Simulation summary

Crystal & Space group & Theory & Remark & Result \\
\hline
CuF6Pb & No. 148 & GGA-PBEsol & another spin order may be lower & total spin moment 1.00 μB per formula unit \\
BO4V2 & No. 227 & GGA-PBE & - & total spin moment per formula unit 0.00 μB \\